Simulation summary

Compound	Space group	Method	Result
B2C2Tm	P4/mbm	PBEsol, quasi-harmonic to first order	mean linear CTE (300–1000 K, PBEsol) 7.9 ppm/K; orientationally averaged linear TEC α at T = 300 K (GGA-PBEsol) 6.4 ppm/K; thermodynamic Gruneisen parameter γth from PBEsol at T = 300 K 1.27; thermal pressure coefficient αK_T at 300 K (PBEsol) 3.13 MPa/K
OsPZr	P-62m	PBEsol, quasi-harmonic to first order	mean linear CTE (300–1000 K, PBEsol) 9.6 ppm/K; orientationally averaged linear TEC α at T = 300 K (GGA-PBEsol) 9.1 ppm/K; thermodynamic Gruneisen parameter γth from PBEsol at T = 300 K 2.64
Ga2Nb3	P4/mbm	PBEsol, quasi-harmonic to first order	mean linear CTE (300–1000 K, PBEsol) 7.6 ppm/K; orientationally averaged linear TEC α at T = 300 K (GGA-PBEsol) 7.1 ppm/K; thermodynamic Gruneisen parameter γth from PBEsol at T = 300 K 1.63
La2Sb3Sr2	Fdd2	PBEsol, quasi-harmonic to first order	mean linear CTE (300–1000 K, PBEsol) 14.2 ppm/K; orientationally averaged linear TEC α at T = 300 K (GGA-PBEsol) 13.9 ppm/K; thermodynamic Gruneisen parameter γth from PBEsol at T = 300 K 1.48; thermal pressure coefficient αK_T at 300 K (PBEsol) 1.86 MPa/K
CPRu2Tb	Cmcm	PBEsol, quasi-harmonic to first order	mean linear CTE (300–1000 K, PBEsol) 7.4 ppm/K; orientationally averaged linear TEC α at T = 300 K (GGA-PBEsol) 6.7 ppm/K; thermodynamic Gruneisen parameter γth from PBEsol at T = 300 K 1.71; thermal pressure coefficient αK_T at 300 K (PBEsol) 4.17 MPa/K
PSc3	Pnma	PBEsol, quasi-harmonic to first order	mean linear CTE (300–1000 K, PBEsol) 11.2 ppm/K; orientationally averaged linear TEC α at T = 300 K (GGA-PBEsol) 10.3 ppm/K; thermodynamic Gruneisen parameter γth from PBEsol at T = 300 K 1.20; thermal pressure coefficient αK_T at 300 K (PBEsol) 2.36 MPa/K
KTh2Te6	Amm2	PBEsol, quasi-harmonic to first order	mean linear CTE (300–1000 K, PBEsol) 18.0 ppm/K; orientationally averaged linear TEC α at T = 300 K (GGA-PBEsol) 17.8 ppm/K; thermodynamic Gruneisen parameter γth from PBEsol at T = 300 K 1.22